Q: What does rMS-RPBEl give for BiIn$_{2}$Se in R$\bar{3}$m, #166?
A: The unit-cell volume (hexagonal axes) is 336.6 Å³, the number of atoms in the cell is 12 and the volume per atom is 28.05 Å³.